1. As1 In2 P1 (No. 156): GGA-PBEsol cell volume V (4 atoms) 107.1 Å³
2. ThMn2C (P4/nmm): r2SCAN+rVV10 unit cell volume 136.1 Å³, number of atoms in the cell 8
3. Cr1 Ho2 O2 S4 (No. 14): r2SCAN+rVV10 cell volume V 295.9 Å³, number of formula units Z 2
4. B2 Ir2 Mg1 (No. 139): r²SCAN unit-cell volume (10 atoms) 116.2 Å³, volume per atom 11.62 Å³
5. Cd3F2Br2Cl2 (Fmmm): GGA-PBEsol cell volume V (36 atoms) 1010 Å³
6. Ag1 Cl2 Cs2 F2 (No. 64): r2SCAN+rVV10 volume of the conventional unit cell 731.4 Å³, number of atoms in the cell 28, volume per atom 26.12 Å³
7. half-Heusler ScPtSb (F-43m): DFT-LDA unit-cell volume 247.7 Å³, number of atoms in the cell 12
8. C1 N3 V1 W3 (No. 187): SCAN cell volume V 78.32 Å³, number of atoms in the cell 8
9. In4 N1 P3 (No. 115): GFN1-xTB (tight binding) unit cell volume (Z = 1) 192.9 Å³, volume per atom 24.12 Å³
10. As1 Cs1 Zn1 (No. 187): GGA-PBEsol unit cell volume 89.37 Å³, number of formula units Z 1, volume per atom 29.79 Å³
11. CaC2-type BaO2: r²SCAN unit cell volume 99.50 Å³, number of atoms in the cell 6
12. Au1 Cu1 In1 Y1 (No. 44): SOGGA unit-cell volume 150.6 Å³, number of atoms in the cell 8
13. SrRhZn (Imma): GGA-PBEsol unit cell volume (12 atoms) 228.5 Å³
14. K2NiF4-type Ba2SnO4: PET-MAD-S 1.6 (machine-learned potential) conventional cell volume (14 atoms) 230.2 Å³
15. cubic perovskite SrHfO3: vdW-DF unit cell volume 73.22 Å³, number of formula units Z 1
16. Be1 Se7 Te1 Zn7 (No. 156): r²SCAN volume of the conventional unit cell (16 atoms) 364.0 Å³, volume per atom 22.75 Å³
17. Hf1 O6 Pb2 Ti1 (No. 25): SevenNet-0 (machine-learned potential) unit-cell volume 139.7 Å³, number of formula units Z 1
18. Ca1 Os3 Pd1 Sb12 (No. 148): r²SCAN unit cell volume (hexagonal axes, 51 atoms) 1239 Å³, volume per atom 24.30 Å³
19. TlLaTe2 (R-3m): r2SCAN+rVV10 cell volume (hexagonal axes) 448.1 Å³, number of formula units Z 3, volume per atom 37.34 Å³
20. C2 Li1 Lu1 O6 (No. 148): r²SCAN unit cell volume (hexagonal axes) 311.3 Å³, number of formula units Z 3, volume per atom 10.38 Å³
21. CsRb2Na3P2 (R-3m): PBEsol+D3(BJ) cell volume (hexagonal axes, 24 atoms) 772.6 Å³
22. Cu1 Ru1 Ti1 W1 (No. 99): PET-OMAD-S (machine-learned potential) unit cell volume (Z = 1) 56.28 Å³
23. Li3 Nb1 S3 Se1 (No. 160): GGA-PBEsol unit cell volume (hexagonal axes, 24 atoms) 665.7 Å³
24. Ca3In6Bi2Sb (C2/m): GGA-PBEsol unit cell volume 639.1 Å³, number of formula units Z 2
25. Fe11CoB4 (Pm): r²SCAN unit cell volume 158.2 Å³, number of formula units Z 1
26. Au1 Cs1 (No. 221): LAK volume of the unit cell 84.46 Å³, number of atoms in the cell 2
27. Br1 H3 Pb2 (No. 164): revTPSS unit cell volume (Z = 1) 105.6 Å³
28. Mo3 Ti1 (No. 166): r²SCAN cell volume (hexagonal axes, 12 atoms) 187.9 Å³, volume per atom 15.66 Å³
29. Bi2 Hf3 Nb1 P2 (No. 156): HSE volume of the conventional unit cell (8 atoms) 165.2 Å³
30. Ag1 Cu3 O2 (No. 166): GGA-PBEsol unit cell volume (hexagonal axes) 247.9 Å³, number of formula units Z 3
31. Pt4 Se8 Ta1 Te2 (No. 156): optPBE-vdW cell volume (Z = 1) 359.2 Å³
32. Al1 Ga4 P5 (No. 82): PET-OMat-S (machine-learned potential) unit cell volume (20 atoms) 417.5 Å³